DFT results

Q: What does r2SCAN+rVV10 give for monoclinic HgTe3Zn2 (Cc, No. 9) (at 300 K)?
A: The cubic forces at classical thermal displacements percent of harmonic is 23, the four phonon percent of heat carrying phonons scattering is 23 and the tunnelling percent of conductivity is 6.

Q: What does HISS give for tetragonal Fe2LaSi2 (I4/mmm, No. 139) (remark: without LO-TO splitting)?
A: The highest zone-center phonon frequency is 456 cm-1.